hybrid DFT (HSE06) gives ZrHSeBr [R3m] a calculated band gap of 2.5 eV.